compound, symmetry, case, expt., method, remark, calculated E_gap [eV]
In8Ga3Sn4, P-4m2, -, -, r²SCAN, -, 0.00
intermetallic Hf2Ti2Al3, P6/mmm, -, -, LAK, -, 0.00
intermetallic Mg2Pd2In3, C2/m, -, -, r²SCAN, -, 0.00
Li3Ti4NiPt3In3Sn, Cm, -, -, HSE06 with spin-orbit coupling, -, 0.96
ordered Cs0.5K0.5MgBi, P4mm, -, -, r2SCAN+rVV10, -, 0.84
Ti3O3N2, Cmcm, -, -, HSE, -, 2.78
LiCoGaF6 (lithium cobalt gallium fluoride), P42nm, -, -, HSE, -, 5.29
Pb3O4 (lead oxide), P42/mbc, "-3.6% strain along [110], no Poisson relaxation", "unstrained Pb3O4 (red lead, P42/mbc): band gap = 2.14 eV", HSE, -, 2.02
β-B2O3, Cmc21, -, B2O3 (phase not stated): band gap = 9.0 eV, HSE, -, 10.64
intermetallic ZnSn3, I4/mmm, -, -, rev-vdW-DF2, -, 0.00
RuB2 (ruthenium boride), -, "(100) slab, slab thickness of about 10 Å", -, HSE, -, 0.00
Na2HoYS4, P2/m, -, -, r²SCAN, 4f levels left out, 2.69
intermetallic Au2InSn, -, "(11-20) slab, film thickness ~8 Å, plane indexed on the ordered lattice, Bi replacing the outermost In atoms", -, HSE03, -, 0.00
Ba3PdHf2O9 (barium palladium hafnium oxide), P-3m1, -, -, r2SCANh, -, 3.15
L12 PtNi3, Pm-3m, -, -, MVS, -, 0.00
intermetallic Ni3RhGa4, R3, -, -, r²SCAN, -, 0.00